DFT results

* BaAu2Al4 [Pnma, #62]: DFT (r2SCAN) E above hull 0.0 meV per atom, atomisation energy per atom 3.87 eV per atom, DOS at the Fermi level 0.30 per eV per atom, bare electronic specific heat coefficient γ 4.90 mJ/(mol K²), ρ 7.25 g/cc, formation energy with SOC -0.582 eV per atom
* Co3RhGa4 [Pmmm, #47]: DFT (r2SCAN) E above hull 15 meV per atom, atomisation energy per atom 4.18 eV per atom, DOS at the Fermi level 0.30 per eV per atom, bare electronic specific heat coefficient γ 5.60 mJ/(mol K²), ρ 9.49 g/cc
* Y6Ag2In [Immm, #71]: DFT (r2SCAN) E above hull 37 meV per atom, atomisation energy per atom 3.93 eV per atom, DOS at the Fermi level 0.91 per eV per atom, bare electronic specific heat coefficient γ 19.35 mJ/(mol K²), ρ 5.62 g/cc
* Zr2RhCo [R-3m, #166]: PBEsol+DMFT Sommerfeld coefficient γ 15.720 mJ/(mol K²)